Computed values

formula	space group	measured	method	result
AgScTe2	R3m	-	r2SCAN and r2SCAN+rVV10	no 3.331; refractive index nc (E ∥ c) 3.152
TeSO4	Ima2	-	r2SCAN	refractive index na (E ∥ a) 2.176; nb 2.046; refractive index nc (E ∥ c) 1.812
LiInSe2	Pna21	refractive index = 2.3818 (single crystal, at 650 nm, least principal value, as-grown crystal, n_X), refractive index = 2.4758 (single crystal, at 600 nm, greatest principal value, as-grown crystal, n_Z)	r2SCAN	refractive index na (E ∥ a) 2.310; nb 2.278; refractive index nc (E ∥ c) 2.321
Cu2CdSiSe4	Pmn21	-	r2SCAN	refractive index na (E ∥ a) 2.817; nb 2.852; refractive index nc (E ∥ c) 2.893
AlSe	P-6m2	-	r2SCAN and r2SCAN+rVV10	no 2.538; refractive index nc (E ∥ c) 2.224
CuMgInTe3	Cm	-	r2SCAN	nb 2.884; index of refraction (polarization at polar angle 89° from z, azimuth 180° from x) 2.906; index of refraction (polarization at polar angle 1° from z, azimuth 0° from x) 2.934